Laboratory data

Q: What heat of fusion has been measured for Cl (solid)?
A: 0.0334 eV/atom.